Calculated properties

Heusler TiCu2In [Fm-3m]
functional: rev-vdW-DF2
electronic DOS in a window of about ±0.2 eV centered on the Fermi energy: 0.480 states/eV per atom
avg. Fermi velocity v_F: 4.449 10⁵ m/s

Cs3Ge3BrCl8 [Amm2, orthorhombic]
functional: r2SCAN+rVV10
magnetic moment: 0.00 Bohr magnetons per atom

RhCs3ClF5 [Cm, monoclinic]
functional: r2SCAN+rVV10
volume: 23.0 Å^3/atom

Cu3Au-type Rh3Hf
functional: PBEsol
electronic DOS in a window of about ±0.2 eV centered on the Fermi energy: 0.864 states/eV per atom
avg. Fermi velocity v_F: 4.362 10⁵ m/s
direction-averaged ω_p: 6.045 eV
direction-averaged ρλ: 7.113 10⁻¹⁶ Ω m²